compound & space group & system & theory & remark & result \\
\hline
rhombohedral Sb₂TeS₂ & R3̄m & electrons & HSE06 + SOC & - & Seebeck coefficient at 900 K (doping 1e+18 per cm³) -580 μV/K; Seebeck coefficient at 900 K (doping 1e+19 per cm³) -456 μV/K; Seebeck coefficient at 900 K (doping 1e+20 per cm³) -267 μV/K; Seebeck coefficient at 900 K (doping 1e+21 per cm³) -124 μV/K \\
Cd2SnSiAs4 & I-4 & holes & r2SCAN + SOC & The undoped crystal's own electrons and holes change the coefficient by 10 μV/K or more up to 10¹⁸ per cm³ at 600 K and up to 10¹⁹ at 900 K, and the second set's often at heavier doping and lower temperature too. Those values hang on the gap, and on giving electrons and holes the same relaxation time. r2SCAN usually makes a gap too narrow. HSE06 gives these bands a gap of 0.89 eV & Seebeck coefficient at 900 K (doping 1e+18 per cm³) 35 μV/K; Seebeck coefficient at 900 K (doping 1e+19 per cm³) 450 μV/K; Seebeck coefficient at 900 K (doping 1e+20 per cm³) 282 μV/K; Seebeck coefficient at 900 K (doping 1e+21 per cm³) 125 μV/K \\
monoclinic Y₂Se₃ & C2/m & electrons & HSE06 + SOC & - & Seebeck coefficient at 900 K (doping 1e+18 per cm³) -633 μV/K; Seebeck coefficient at 900 K (doping 1e+19 per cm³) -435 μV/K; Seebeck coefficient at 900 K (doping 1e+20 per cm³) -242 μV/K; Seebeck coefficient at 900 K (doping 1e+21 per cm³) -82 μV/K \\
orthorhombic ZrPbF₆ & Cmme & holes & HSE06 + SOC & - & Seebeck coefficient at 900 K (doping 1e+18 per cm³) 746 μV/K; Seebeck coefficient at 900 K (doping 1e+19 per cm³) 548 μV/K; Seebeck coefficient at 900 K (doping 1e+20 per cm³) 351 μV/K; Seebeck coefficient at 900 K (doping 1e+21 per cm³) 163 μV/K \\
Ge4Te3S & P2/c & electrons & r2SCAN + SOC & The undoped crystal's own electrons and holes change the coefficient by 10 μV/K or more up to 10¹⁹ per cm³ at 600 K and up to 10²⁰ at 900 K, and the second set's often at heavier doping and lower temperature too. Those values, of which some even have their sign reversed, hang on the gap, and on giving electrons and holes the same relaxation time. r2SCAN usually makes a gap too narrow. HSE06 gives these bands a gap of 0.65 eV & Seebeck coefficient at 900 K (doping 1e+18 per cm³) 60 μV/K; Seebeck coefficient at 900 K (doping 1e+19 per cm³) -142 μV/K; Seebeck coefficient at 900 K (doping 1e+20 per cm³) -309 μV/K; Seebeck coefficient at 900 K (doping 1e+21 per cm³) -157 μV/K \\
Sr3La4O9 & Cc & holes & HSE06 + SOC & - & Seebeck coefficient at 900 K (doping 1e+18 per cm³) 823 μV/K; Seebeck coefficient at 900 K (doping 1e+19 per cm³) 625 μV/K; Seebeck coefficient at 900 K (doping 1e+20 per cm³) 427 μV/K; Seebeck coefficient at 900 K (doping 1e+21 per cm³) 232 μV/K \\
BaSrO2 & R-3m & holes & r2SCAN + SOC & - & Seebeck coefficient at 900 K (doping 1e+18 per cm³) 938 μV/K; Seebeck coefficient at 900 K (doping 1e+19 per cm³) 739 μV/K; Seebeck coefficient at 900 K (doping 1e+20 per cm³) 541 μV/K; Seebeck coefficient at 900 K (doping 1e+21 per cm³) 345 μV/K \\
hexagonal Mo₃InSe₃ & P6₃/m & holes & HSE06 + SOC & - & Seebeck coefficient at 900 K (doping 1e+18 per cm³) -1 μV/K; Seebeck coefficient at 900 K (doping 1e+19 per cm³) -1 μV/K; Seebeck coefficient at 900 K (doping 1e+20 per cm³) -2 μV/K \\